r2SCAN run on LaIr4In6 (space group I-42m) finished: small-sphere absorption in water over the 400–700 nm range = 17 μm²/μm³, small-sphere absorption in water over the 700–1350 nm range = 6.9 μm²/μm³
r2SCAN run on La2Zn6Ga3 (space group P-62m) finished: reflectance at a wavelength of 450 nm = 57 %, reflectance at a wavelength of 550 nm = 59 %, reflectance at a wavelength of 633 nm = 58 %, reflectance at a wavelength of 650 nm = 57 %
r2SCAN run on BaAlGeH (space group P3m1), at 600 K finished: phonon frequency at 50% of cumulative κ_lat (grain size 100 nm) = 70 1/cm, phonon frequency at 90% of cumulative κ_lat (grain size 100 nm) = 135 1/cm
r2SCAN run on Sc2ZrPd4Si4 (space group Immm) finished: mean Bader charge on scandium atoms = 1.60 e, mean Bader charge on zirconium atoms = 1.60 e, mean Bader charge on palladium atoms = -0.93 e, mean Bader charge on silicon atoms = -0.27 e
PBEsol run on Pd4In3 (space group R-3) finished: V/N = 16.8 Å³/atom
r2SCAN run on CaCrMnP2 (space group I-4m2), +1.5% biaxial strain in the (100) plane (remark: doubtful) finished: frequency of the lowest Γ-point optical mode (negative values denote imaginary frequencies) = 128.9 1/cm
r2SCAN with HSE06 band edges run on Aurivillius-phase calcium bismuth tantalate (space group Cmc2_1), Mn dopant on a Ta site (remark: further charges may be stable) finished: unpaired-spin count for q = +1 = 1, unpaired-spin count for q = -1 = 3, unpaired-spin count for q = -2 = 4, unpaired-spin count for q = -3 = 5
PET-OMat-S (machine-learned potential) run on YbBiO4 (space group I4_1/amd) finished: frequency of the lowest Γ-point optical mode (negative values denote imaginary frequencies) = 48.60 1/cm